{"compound": "Sc2Ti2O7", "space_group": "C2/m, #12", "system": "neutral vacant Sc site (Va_Sc), under scandium-rich conditions", "method": "r²SCAN", "ΔEf [eV]": 13.56}
{"compound": "TaWGeSi3", "space_group": "P4mm, #99", "system": "neutral Si on the Ge site (Si_Ge), 24-atom host supercell, chemical potentials taken from the elemental phases", "method": "TM", "remark": "doubtful: it includes the strain energy of another functional's geometry", "ΔEf [eV]": -0.51}
{"compound": "Ag2GaAlSe4", "space_group": "I-4", "system": "neutral Ga vacancy, Ga-rich", "method": "r2SCAN+rVV10", "ΔEf [eV]": 4.07}
{"compound": "CaLaNi4In2", "space_group": "Pmm2, #25", "system": "neutral La on the In site (La_In) (site 1 of 2), 32-atom host supercell, chemical potentials taken from the elemental phases", "method": "LDA", "remark": "doubtful: it includes the strain energy of another functional's geometry", "ΔEf [eV]": 0.66}
{"compound": "Ti5NbCN5", "space_group": "P3m1, #156", "system": "neutral vacant C site (Va_C), 48-atom host supercell, chemical potentials taken from the elemental phases", "method": "HSE", "remark": "doubtful: it includes the strain energy of another functional's geometry", "ΔEf [eV]": 1.29}
{"compound": "Hf2Pd2Cu2InGa", "space_group": "P-4m2, #115", "system": "neutral Hf on the Cu site (Hf_Cu), 32-atom host supercell, chemical potentials taken from the elemental phases", "method": "GGA-PBEsol", "ΔEf [eV]": 0.97}
{"compound": "Mg6IrPd2", "space_group": "P-3m1", "system": "neutral Mg vacancy (next to 3 Ir, 7 Mg and 4 Pd), 36-atom cell, from the pure elements", "method": "AM05", "remark": "doubtful: it includes the strain energy of another functional's geometry", "ΔEf [eV]": 0.13}
{"compound": "Zr4InGeN2", "space_group": "P-6m2", "system": "neutral In vacancy, 32-atom cell, from the pure elements", "method": "r2SCAN+D3(BJ)", "remark": "doubtful", "ΔEf [eV]": 2.91}
{"compound": "Zr4NbZn5", "space_group": "P4/mmm, #123", "system": "neutral vacant Zn site (Va_Zn) (site 2 of 3), 40-atom host supercell, chemical potentials taken from the elemental phases", "method": "PET-OMAD-S (machine-learned potential)", "ΔEf [eV]": 1.64}
{"compound": "HfTi7N8", "space_group": "Fm-3m", "system": "neutral Ti vacancy, site 24d at 0 0.25 0.25, Ti-rich", "method": "r²SCAN", "ΔEf [eV]": 2.74}
{"compound": "In2Al5P2As5", "space_group": "Cm, #8", "system": "neutral P on the As site (P_As) (site 3 of 5), 42-atom host supercell, chemical potentials taken from the elemental phases", "method": "r2SCAN+D3(BJ)", "remark": "doubtful: it includes the strain energy of another functional's geometry", "ΔEf [eV]": -0.11}
{"compound": "Al2CTe", "space_group": "I-42d, #122", "system": "neutral vacant C site (Va_C), under carbon-rich conditions", "method": "r²SCAN", "ΔEf [eV]": 2.34}